DFT results

When ordered Sr1.5Ca0.5Ni (#12) is calculated with r2SCAN+rVV10, the avg. Bader charge (Sr) is 0.81 e, the avg. Bader charge (Ca) is 0.69 e and the avg. Bader charge (Ni) is -1.56 e.

We ran r²SCAN on Cu3FS3Te (#160) (remark: signs depend on the cell's orientation) and found that its NLO coefficient d22 is 123 pm/V, its NLO coefficient d33 is 53.5 pm/V and its NLO coefficient d31 is -39.2 pm/V.

We ran r²SCAN on C2Hf3Zn2 (#166) and found that its modulus of elasticity in shear is 82 GPa and its elastic modulus is 205 GPa.

We ran HSE on As_Si (site 6 of 6) in ordered Sn0.1Ge0.3Si0.6 (#160) (1 in 42) and found that its calculated largest energy gap near the Fermi level is 0.285 eV and its calculated energy of the lowest unoccupied state relative to the highest occupied state is 0.000 eV.

We ran r²SCAN on Ga4Ge2Mg3 (#189) and found that its reflectivity at 450 nm is 69 %, its reflectivity at 550 nm is 68 %, its reflectivity at 633 nm is 64 % and its reflectivity at 650 nm is 63 %.

When WPd5Ag2 (I4/mmm) is calculated with r²SCAN, the g(EF) is 0.77 per eV per atom.

When YAu6Ga2 (C2/m) is calculated with r²SCAN, the worst-axis ρ0λ is 17.0 ×10⁻¹⁶ Ω m².

We ran r2SCAN+U on CaNiO2 (Pmmn) and found that its theoretical density is 4.61 g cm⁻³.